Q: What does DFT-r2SCAN give for K2PuO4 (I4/mmm)?
A: The nearest neighbours (Pu–O) is 1.88 Å and the nearest neighbours (K–O) is 2.71 Å.

Task: estimate the dielectric-dependent PBE0 result for a-Ga2Ge2O7/4H-SiC (remark: a learned potential made the glass).
Answer: calculated insulator gap 5.702 eV

Q: What does DFT-r2SCAN give for rhombohedral LaCe2Cu2Al7 (R-3m)?
A: The field gradient Vzz (La) is 8.37 ×10²¹ V/m², the field gradient's asymmetry (La) is 0.01, the quadrupole coupling size (La) is 41.7 MHz, the highest NQR line (La) is 8.93 MHz, the field gradient Vzz (Cu) is -0.88 ×10²¹ V/m² and the field gradient's asymmetry (Cu) is 0.06.

Q: What does DFT-r2SCAN give for rhombohedral Ru2Rh4Pd (R-3m)?
A: The resistivity times mean free path along worst axis is 8.25 ×10⁻¹⁶ Ω m².

Q: What does HSE06 + SOC give for monoclinic IrN2 (P2_1/c)?
A: The undoped Seebeck coefficient (best conducting, 600 K) is 612 μV/K, the undoped Seebeck coefficient (best conducting, 900 K) is 440 μV/K, the undoped Seebeck coefficient (second, 600 K) is -62 μV/K, the undoped Seebeck coefficient (second, 900 K) is -49 μV/K, the undoped Seebeck coefficient (third, 600 K) is 949 μV/K and the undoped Seebeck coefficient (third, 900 K) is 691 μV/K.

Task: estimate the DFT-r2SCAN result for cubic ordered In0.25Al0.75P (P-43m).
Answer: band gap's slope at 300 K (by thermal expansion) 0.01 meV/K, band gap's zero point shift (by thermal expansion) 6 meV and band gap's shift at 300 K (by thermal expansion) 7 meV

Task: estimate the r²SCAN+rVV10 result for GeSeCl2 (Pnna).
Answer: electron mass (along b) 0.64 m_e, electron mass (along a) 0.72 m_e and electron mass (along c) 1.6 m_e

Task: estimate the DFT-r2SCAN result for LaPdAs (P63/mmc).
Answer: states at the Fermi level 0.11 per eV per atom

Task: estimate the r²SCAN+rVV10 result for Al0.6Si0.22Hf0.18O0.75N0.64 glass (remark: a learned potential made the glass).
Answer: density 4.666 g/cm³, Young's modulus 185.776 GPa, mean coordination of the cations 4.562, mean bond length 1.891 Å and formation energy -2.321 eV/atom

Q: What does DFT-r2SCAN give for MnNi6Al (P4/mmm)?
A: The quadrupole coupling size (Al) is 0.396 MHz and the highest NQR line (Al) is 0.119 MHz.

Task: estimate the r²SCAN+rVV10 result for triclinic ZnGaAlTe3Se (P1).
Answer: gap slope with pressure -66.0 meV/GPa, calculated gap slope with log volume 2.56 eV and hydrostatic bulk modulus 38.8 GPa

Q: What does DFT-r2SCAN give for orthorhombic TaFeP2 (Pnma)?
A: The sizes of spin moments (with spin-orbit coupling, Fe) is 2.00 μB and the net spin moment (with spin-orbit coupling) is 1.89 μB per formula unit.

Task: estimate the DFT-r2SCAN result for tetragonal NbRh3Ga2 (P4/nmm).
Answer: energy of formation -0.70 eV/atom

Task: estimate the DFT-HSE06 result for SrMn3Br8 (R-3m).
Answer: sizes of the largest moments within atomic spheres (Mn) 4.59 μB

Task: estimate the DFT-r2SCAN result for triclinic CuV2O6 (P-1).
Answer: mean on site force constant (Cu) 205 N/m, mean on site force constant (V) 652 N/m and mean on site force constant (O) 258 N/m

Task: estimate the r²SCAN+rVV10 result for orthorhombic BaIrBi3 (Pmn2_1).
Answer: states at the Fermi level 0.58 per eV per atom